Computed values

## O7Pb4Rb2 (P-1, no. 2), element: Rb
r²SCAN, harmonic, at constant volume results
harmonic phonon specific heat Cph at 298 K using the r2SCAN functional: 281 J/(mol K)

## Au3CaSc2 (P4/mmm, no. 123)
r²SCAN, harmonic, at constant volume results
harmonic phonon specific heat Cph at 298 K using the r2SCAN functional: 144.6 J/(mol K)

## thallium gallium ditelluride (TlGaTe2) (I4/mcm, no. 140), element: Tl
r²SCAN, harmonic, at constant volume results
harmonic phonon specific heat Cph at 298 K using the r2SCAN functional: 97.2 J/(mol K)

## CuGeNa (I4/mmm, no. 139)
r²SCAN, harmonic, at constant volume results
harmonic phonon specific heat Cph at 298 K using the r2SCAN functional: 71.4 J/(mol K)

## lead pyrotantalate (Pb2Ta2O7) (Cmc21, no. 36)
r²SCAN, harmonic, at constant volume results
harmonic phonon specific heat Cph at 298 K using the r2SCAN functional: 222 J/(mol K)

## MoTe2 (P21/m)
r²SCAN+rVV10, harmonic, at constant volume results
harmonic phonon specific heat Cph at 298 K using the r2SCAN functional: 71.1 J/(mol K)

## Nb3Be2Si2 (Immm)
r²SCAN, harmonic, at constant volume results
harmonic phonon specific heat Cph at 298 K using the r2SCAN functional: 135.8 J/(mol K)

## BCNa (P63/mmc, no. 194)
r²SCAN, harmonic, at constant volume results
harmonic phonon specific heat Cph at 298 K using the r2SCAN functional: 43.8 J/(mol K)